DFT results

With HISS, we obtain for chalcopyrite AgGaTe₂ a unit cell volume (16 atoms) of 486.9 Å³.
Calculations on Zr₃AgZn₂ (P4/mmm) with DFT (PBEsol) yield a conventional cell volume (Z = 1) of 109.5 Å³.
With revPBE, we obtain for Ir3PdGeSi3 (Pm) a unit cell volume of 122.1 Å³, a number of formula units Z of 1 and a volume per atom of 15.27 Å³.
Calculations on KSbH₂Br₈ (P1̄) with r2SCAN+rVV10 yield a volume of the unit cell of 359.5 Å³ and a number of atoms in the cell of 12.
Calculations on Be₄IrGa (F4̄3m) with PET-OMAD-S (machine-learned potential) yield a unit-cell volume of 228.9 Å³ and a number of atoms in the cell of 24.
With r2SCAN meta-GGA, we obtain for TaNiGa (P-6m2) a unit cell volume (3 atoms) of 42.37 Å³ and a volume per atom of 14.12 Å³.
With r2SCAN meta-GGA, we obtain for Lu₅Ge₃ (P6₃/mcm) a conventional cell volume of 369.9 Å³ and a number of atoms in the cell of 16.
With optB86b-vdW, we obtain for NbWAl₆ (P4/mmm) a unit cell volume (Z = 1) of 123.6 Å³.
With rev-vdW-DF2, we obtain for W₂Hf₂S₃Te₅ (Pm) a conventional cell volume of 289.1 Å³ and a number of formula units Z of 1.
With r2SCAN meta-GGA, we obtain for Cu₄Zn₄Sc₂S₉ (P3m1) a cell volume V (19 atoms) of 349.2 Å³.
With PET-OMat-S (machine-learned potential), we obtain for Ag2SiS3 (C2/c) a unit cell volume of 530.7 Å³, a number of formula units Z of 4 and a volume per atom of 22.11 Å³.
Calculations on MgSrF2 (R-3m) with HSE06 hybrid DFT yield a volume of the unit cell (hexagonal axes, 12 atoms) of 231.5 Å³.
With MACE-MPA-0 (machine-learned potential), we obtain for Sc₃CuO (Cmcm) a conventional cell volume of 324.5 Å³ and a number of formula units Z of 4.
With DFT-LDA, we obtain for PdAuSn₈ (C222) a unit cell volume of 471.7 Å³ and a number of formula units Z of 2.
With DFT (PBEsol), we obtain for MnNi₅Cu₂ (I4/mmm) a unit cell volume (16 atoms) of 172.7 Å³.
With DFT (PBE), we obtain for La₃CoNi₂Hg (Cmcm) a unit cell volume (28 atoms) of 623.0 Å³.